Calculated properties

compound & space group & case & method & remark & result \\
\hline
GaScIn2N4 & Cmmm & - & revPBE0 & - & computed electronic band gap 2.59 eV \\
rhombohedral Ca3Y3MnS8 & R-3m, No. 166 & - & DFT (r2SCAN) & - & d ln μ/d ln V of the magnetic moment μ 0.03; bulk modulus of elasticity 68.1 GPa \\
hexagonal MgPtCd & P63/mmc, No. 194 & (11-24) surface & DFT (r2SCAN) & - & surface energy per unit area 1.09 J/m² \\
cubic TiCuAuZn & F-43m, No. 216 & - & DFT (r2SCAN) & - & CIELAB lightness 70; redness (a*) 7; CIELAB b* 2; chroma C* 7 \\
orthorhombic Ni2RhS4 & Imma, No. 74 & - & DFT (r2SCAN) & - & Ni 3d partial density of states at the Fermi level per eV per Ni atom 0.62; Rh 4d partial density of states at the Fermi level per eV per Rh atom 0.44; S 3p partial density of states at the Fermi level per eV per S atom 0.42 \\
orthorhombic MnIr6Al5 & Cmmm, No. 65 & - & DFT (r2SCAN) & - & first-neighbor distance r(Ir–Al) 2.57 angstrom; first-neighbor distance r(Mn–Ir) 2.62 angstrom \\
hexagonal La2Au3Al6 & P-62m, No. 189 & - & DFT (r2SCAN) & - & computed electronic band gap 0.00 eV \\
TaIr3/3C-SiC(001) & - & - & r2SCAN with HSE06 band edges & this method failed its lab check & barrier height Φ_Bn 0.75 eV; barrier height Φ_Bp 1.47 eV \\
Mg3Pd2PtGa3 & P-62m & - & DFT (r2SCAN) & - & average Bader volume of Mg 6.2 Å³; average Bader volume of Pd 28.4 Å³; average Bader volume of Pt 26.7 Å³; average Bader volume of Ga 16.8 Å³ \\
monoclinic Ni2Cu3Zn4 & C2/m, No. 12 & - & DFT (r2SCAN) & - & K_0 152 GPa \\
hexagonal RbMg(CO3)F & P-62m, No. 189 & - & DFT (r2SCAN) & - & average Rb Bader charge 0.89 e; average Mg Bader charge 1.79 e; average C Bader charge 2.38 e; average O Bader charge -1.39 e; average F Bader charge -0.90 e \\
triclinic Li4CrW2SbO12 & P1, No. 1 & - & r2SCAN+U & - & net spin moment 0.00 μB per atom \\
PtAg2 & - & (10-11) film, about 11 Å thick ({511} on the underlying cubic axes), with Au for the outermost Ag & DFT-PBEsol & - & electron work function 5.25 eV \\
tetragonal Sc5Ru4Pd & P4/mmm, No. 123 & - & DFT (r2SCAN) & - & phonon energy ħω below which 50% of the resistivity ρ(77 K) arises 16 meV \\
rhombohedral Cu2Sb3 & R-3c, No. 167 & - & DFT (r2SCAN) & - & ρλ along the worst axis 13.3 ×10⁻¹⁶ Ω m² \\
LiPrPtSn & F-43m & 119Sn Mössbauer spectrum & DFT (r2SCAN) & - & Sn isomer shift relative to CaSnO3 or SnO2 1.65 mm/s; Sn quadrupole splitting 0.00 mm/s \\